Computed values

crystal  symmetry  case  theory  remark  result
Au2ZrTe3  P21/m  -  DFT-HSE06  -  calculated band gap including spin-orbit coupling 0.00 eV
La3Pt2Zn2Ge4  Immm  -  DFT-r2SCAN  -  calculated band gap including spin-orbit coupling 0.00 eV
Ti6RuSn2  P-62m  -  DFT-r2SCAN  -  calculated band gap including spin-orbit coupling 0.00 eV
Ba6AuSe2I3  C2/m  -  r²SCAN+rVV10  -  calculated band gap including spin-orbit coupling 0.00 eV
Sc5PtAl4  P4/mmm  -  DFT-r2SCAN  -  calculated band gap including spin-orbit coupling 0.00 eV
YCo2Sb2  P4/nmm  -  DFT-r2SCAN  -  calculated band gap including spin-orbit coupling 0.00 eV
LaIrB  Cmce  -  DFT-r2SCAN  -  calculated band gap including spin-orbit coupling 0.00 eV
V2PdPt9  P4/mmm  -  DFT-r2SCAN  -  calculated band gap including spin-orbit coupling 0.00 eV
In2Zr3Te6  C2/m  -  DFT-HSE06  -  calculated band gap including spin-orbit coupling 0.00 eV
Mg14VSn  Amm2  -  DFT-r2SCAN  -  calculated band gap including spin-orbit coupling 0.00 eV
LaPd2Bi  Pmmn  -  DFT-r2SCAN  -  calculated band gap including spin-orbit coupling 0.00 eV
RuRh9Pt2  P4/mmm  -  DFT-r2SCAN  -  calculated band gap including spin-orbit coupling 0.00 eV
SrAu2Sn  Pnma  -  DFT-r2SCAN  -  calculated band gap including spin-orbit coupling 0.00 eV
BiTiGeO6  P-31c  -  DFT-HSE06  -  calculated band gap including spin-orbit coupling 0.00 eV
Sn0.619S0.381O2  P42/mnm  random alloy  DFT-HSE06  The cell didn't keep the structure that is given, since its atoms moved up to 1.0 Å from their sites, so its values are those of a distorted form; Its mixing energy is beyond any such alloy's, so the calculation probably failed  calculated band gap including spin-orbit coupling 1.63 eV
Sb2As  C2/m  -  DFT-HSE06  -  calculated band gap including spin-orbit coupling 0.00 eV
AgAlS0.5Se1.5  I-42d  random alloy  DFT-HSE06  -  calculated band gap including spin-orbit coupling 2.44 eV; calculated bandgap bowing coefficient b 0.29 eV
La4Sb2AsTe  P2/m  -  r²SCAN+rVV10  -  calculated band gap including spin-orbit coupling 0.00 eV
Sr2Pt3ZnSb4  P-4m2  -  DFT-r2SCAN  -  calculated band gap including spin-orbit coupling 0.00 eV
Na3MnPu3S8  R-3m  -  DFT-r2SCAN  -  calculated band gap including spin-orbit coupling 0.00 eV
La5Bi  Cmmm  -  DFT-r2SCAN  -  calculated band gap including spin-orbit coupling 0.00 eV
Ti5Sn2N3  R-3m  -  DFT-r2SCAN  -  calculated band gap including spin-orbit coupling 0.00 eV
Cd2SnGeAs4  I-42m  -  r²SCAN+rVV10  -  calculated band gap including spin-orbit coupling 0.00 eV
TaSeCl  P21/m  -  r²SCAN+rVV10  -  calculated band gap including spin-orbit coupling 0.00 eV